DFT results

- Nb3Ta2Mo4 (P-3m1): HSE06 unit-cell volume (9 atoms) 149.6 Å³, volume per atom 16.62 Å³
- Pd₂Si (P6₃/mmc, No. 194): r²SCAN cell volume (6 atoms) 84.92 Å³
- Na2ThPbSeS3 (Pm): r²SCANh+SOC cell volume 206.1 Å³, number of formula units Z 1
- Ba₄SrFeOs₂O₁₂ (P4, No. 75): r²SCAN+U unit cell volume (Z = 1) 287.8 Å³
- SnSiO₄ (F4̄3m, No. 216): PBEsol unit cell volume 537.7 Å³, number of formula units Z 4
- FeNb₂S₆ (C2/m, No. 12): r²SCAN+rVV10 unit cell volume (Z = 2) 345.8 Å³, volume per atom 19.21 Å³
- ZnGa₂Al (P4/mmm, No. 123): r²SCAN conventional cell volume (4 atoms) 65.12 Å³, volume per atom 16.28 Å³
- BaSnRuO₅ (Pmma, No. 51): r²SCAN unit cell volume (16 atoms) 208.3 Å³